DFT results

With DFT-PBEsol, we obtain for Sr2AuAl [R3m, No. 160] a softest optical mode frequency at q = 0 (negative if unstable) of 75.80 cm⁻¹.

Calculations on VNbO4 [C2/c] with PET-OMat-S (machine-learned potential) yield a relative total energy (P-421m phase taken as zero) of 69.41 meV/atom.

Calculations on an ordered Ga0.5Al0.5F3(11-20) slab [R-3, No. 148] (terminated by half a plane of F, with half a plane of F and F beneath, from the bulk band edges) with DFT (r2SCAN) yield a surface ionization energy of 12.52 eV.

Calculations on Zr4GaSi [I422, No. 97] with MACE-MPA-0 (machine-learned potential) yield a G_Hill of 59.02 GPa, a Young's modulus E in the Hill approximation of 149.7 GPa, a second-order elastic constant C11 of 167.2 GPa, a second-order elastic constant C12 of 92.32 GPa, a second-order elastic constant C13 of 74.00 GPa and a second-order elastic constant C33 of 156.3 GPa.

With DFT (r2SCAN), we obtain for a chemically disordered alloy of Sr4Ir0.75Rh0.25O6 [R-3c, No. 167] a mean absolute spin magnetic moment within Ir atomic spheres of 0.57 Bohr magnetons, a mean absolute spin magnetic moment within Rh atomic spheres of 0.08 Bohr magnetons and a mean absolute spin magnetic moment within O atomic spheres of 0.06 Bohr magnetons.

With DFT (r2SCAN), we obtain for Zr3Ti2Ni3 [P6_3/mcm, No. 193] a ⟨V_Bader⟩(Zr) of 17.0 Å3, a ⟨V_Bader⟩(Ti) of 11.2 Å3 and a ⟨V_Bader⟩(Ni) of 19.7 Å3.

With hybrid DFT (HSE06), we obtain for a LaRh4Sn6(001) slab [I-42m, No. 121] (t_film = 9.6 Å) an average DOS within approximately ±0.2 eV of the Fermi level of 0.374 states/eV per atom.

With r2SCAN+rVV10, we obtain for amorphous silicon boron oxynitride (B/(Si+B) = 0.1, N/(N+O) = 0.25) (remark: a learned potential made the glass) a harmonic specific heat at 500 K of 0.985 J/(g K) and a harmonic specific heat at 600 K of 1.06 J/(g K).

Calculations on mobile electrons in zinc thiogallate (ZnGa2S4) [P-42m, No. 111] with r2SCAN + spin-orbit coupling yield a peak relaxation-time-normalized power factor at 300 K of 4.2 ×10¹⁰ W/(m K² s), a peak relaxation-time-normalized power factor at 600 K of 16 ×10¹⁰ W/(m K² s) and a peak relaxation-time-normalized power factor at 900 K of 35 ×10¹⁰ W/(m K² s).

With r2SCAN+rVV10, we obtain for ordered K1.5Li0.5NpTe3 [C2/m, No. 12] an electron density-of-states effective mass of 17 mₑ, an effective conduction band density of states (300 K) of 1.8e+21 cm^-3, an energy separation to the next conduction band of the same spin of 0.05 eV, a m_h* of 8.0 mₑ, a m_h* (DOS) of 5.9 mₑ and an effective density of states in the valence band at 300 K of 3.6e+20 cm^-3.

With DFT (r2SCAN), we obtain for CaSc2Pd4Ga [R-3m, No. 166] a number of 4p electrons per gallium atom in filled states of 2.6 and a band center ε_4p − E_F of occupied Ga states of -3.11 eV.

Calculations on FeTaTe4 [Pmn2_1, No. 31] with r2SCAN+rVV10 yield an average Bader charge of Fe of 0.29 e, an average Bader charge of Ta of 1.34 e and an average Bader charge of Te of -0.41 e.

With DFT (r2SCAN), we obtain for KMgAsO4 [R-3, No. 148] a magnetic moment per atom of 0.00 μ_B/atom.

With DFT-PBEsol, we obtain for CuZr2Sb3 [P-4m2, No. 115] a second-order elastic constant C33 of 172.1 GPa, a second-order elastic constant C44 of 41.90 GPa, a ν_VRH of 0.287, an isotropic aggregate V_P of 4.667 km s⁻¹, a polycrystalline transverse sound velocity of 2.549 km s⁻¹ and a Debye temperature (elastic) of 304.8 K.

With DFT (r2SCAN), we obtain for ZrSiSb2 [Pm, No. 6] an interband imaginary permittivity ε″ at 0.5 eV of 38, an interband imaginary permittivity ε″ at 0.75 eV of 36, an interband imaginary permittivity ε″ at 1 eV of 22, an interband imaginary permittivity ε″ at 1.25 eV of 22, an interband imaginary permittivity ε″ at 1.5 eV of 27 and an interband imaginary permittivity ε″ at 2 eV of 29.

Calculations on BaLaF5 [P4/mmm, No. 123] with DFT (r2SCAN) yield an atomic volume of 15.6 Å3/atom.

Calculations on GdCrPoO6 [P-31c] with DFT (r2SCAN) yield a nearest-neighbour bond length d(Cr–O) of 1.95 Å, a nearest-neighbour bond length d(Po–O) of 2.08 Å and a nearest-neighbour bond length d(Gd–O) of 2.34 Å.

Calculations on EuThV2O8 [I-4m2, No. 119] with DFT (r2SCAN) yield a magnetic polarization J of 0.47 T and a spin polarization at E_F of 97 %.

With optB86b-vdW, we obtain for a VCu2(10-10) slab [P6/mmm, No. 191] (t_film = 10.7 Å) a workfunction of 5.24 eV.

Calculations on largely disordered Mo3Ca on an a-HfO2 substrate, with 4.5 O/nm² at the interface with DFT (r2SCAN) (remark: a learned potential made the glass) yield a workfunction of the detached gate metal of 3.187 eV.

Calculations on TaNb2WC4 [R3m, No. 160] with DFT-PBEsol yield a calculated band gap of 0.00 eV.

Calculations on Ru9Al3B8 [P-62m, No. 189] with DFT (r2SCAN) (remark: metallic, and in good metals electrons carry most of the heat) yield a ratio of bulk to shear moduli (K/G) of 2.06, a longitudinal speed of sound of 7.44 km s⁻¹, a transverse speed of sound of 4.04 km s⁻¹, a Debye-averaged speed of sound of 4.51 km s⁻¹, a Debye temperature of 612 K and a minimum lattice contribution to the thermal conductivity of 1.8 W/m-K.

With DFT (r2SCAN), we obtain for Ca2GaSn4 [I4/mmm, No. 139] a N(E_F) including spin-orbit coupling of 0.51 per eV per atom.

With r2SCAN+rVV10, we obtain for 2H-tungsten disulfide (T = 300 K) a frequency ω at which the normalized cumulative κ_L reaches 50% of 104 cm⁻¹ and a frequency ω at which the normalized cumulative κ_L reaches 90% of 142 cm⁻¹.